Calculations on C$_{11}$H$_{12}$ClO$_4$P (P$\bar{1}$) with r²SCAN+rVV10 yield a shear modulus of 5.1 GPa, a Young's modulus of 13.6 GPa, a Poisson ratio of 0.33, a density of 1.61 g/cm³, a hydrostatic bulk modulus of 12.7 GPa and a universal anisotropy index of 4.2.
With r²SCAN, we obtain for Zr4AlC2P (P-6m2) a shear modulus of 103 GPa, a Young's modulus of 250 GPa, a Poisson ratio of 0.22, a density of 5.58 g/cm³, a hydrostatic bulk modulus of 147 GPa and a universal anisotropy index of 0.04.